DFT results

formula	symmetry	method	remark	result
CsAlO2	Fd-3m	r2SCAN meta-GGA	-	unit-cell volume (32 atoms) 536.6 Å³
InTaI6	P-31c	r2SCAN+rVV10	-	unit-cell volume 627.5 Å³; number of formula units Z 2
Zr2NiPdBi2	Pmm2	rev-vdW-DF2	-	unit-cell volume 139.1 Å³; number of formula units Z 1; volume per atom 23.19 Å³
ZnCl2	P3_121	GGA-PBEsol	-	unit-cell volume (9 atoms) 230.2 Å³
Zr3TaMo2B2N4	Amm2	r2SCAN meta-GGA	-	unit-cell volume 269.3 Å³; number of formula units Z 2; volume per atom 11.22 Å³
rock salt YS	Fm-3m	DFT-LDA	-	unit-cell volume (8 atoms) 158.8 Å³
Ga2PSb	F-43m	PET-MAD-S 1.6 (machine-learned potential)	-	unit-cell volume 1566 Å³; number of formula units Z 16; volume per atom 24.47 Å³
MgZrIrTl	F-43m	DFT-LDA	-	unit-cell volume (Z = 4) 278.7 Å³
BiTiO3	P4_12_12	r2SCAN+U+rVV10	-	unit-cell volume (40 atoms) 539.6 Å³
K2Pd3Te4	Fmmm	r2SCAN meta-GGA	-	unit-cell volume 1099 Å³; number of formula units Z 4
CoPtNiSi6	P3m1	GGA-PBEsol	-	unit-cell volume (9 atoms) 123.6 Å³; volume per atom 13.74 Å³
NbRu2Ti	Fm-3m	PET-MAD-S 1.6 (machine-learned potential)	-	unit-cell volume 245.7 Å³; number of formula units Z 4
SnGeN2	Ima2	GGA-PBEsol	-	unit-cell volume (16 atoms) 220.3 Å³
Be2Zn3CdTe6	P1	HSE06 hybrid DFT	-	unit-cell volume 329.4 Å³; number of atoms in the cell 12
Tl2O6BrCl	R3m	r2SCAN0+SOC	doubtful: it relaxed to a cell whose proportions differ from the given one's by over 8%	unit-cell volume (hexagonal axes) 524.3 Å³; number of formula units Z 3
K2Cu8S7	Imm2	r2SCAN meta-GGA	-	unit-cell volume (34 atoms) 608.6 Å³
marcasite-type OsAs2	-	GGA-PBEsol	-	unit-cell volume 101.2 Å³; number of formula units Z 2; volume per atom 16.87 Å³
BaCa2PSb	P4mm	SCAN	-	unit-cell volume 191.5 Å³; number of atoms in the cell 5
MnCoSi	P6_3/mmc	GGA-PBEsol	-	unit-cell volume (6 atoms) 65.31 Å³
BaOsF6	R-3	r2SCAN meta-GGA	-	unit-cell volume (hexagonal axes, 24 atoms) 344.3 Å³
CsKAg2ZrS4	P2	r2SCAN meta-GGA	-	unit-cell volume (Z = 1) 255.4 Å³; volume per atom 28.38 Å³
BaPdO3	P6_3/mmc	r2SCAN+rVV10	-	unit-cell volume (Z = 2) 145.4 Å³
ZrHf3O8	C222	MACE-MPA-0 (machine-learned potential)	-	unit-cell volume 346.6 Å³; number of formula units Z 2; volume per atom 14.44 Å³
NaBaHfSbO6	F-43m	HSE06 hybrid DFT	-	unit-cell volume 531.2 Å³; number of atoms in the cell 40; volume per atom 13.28 Å³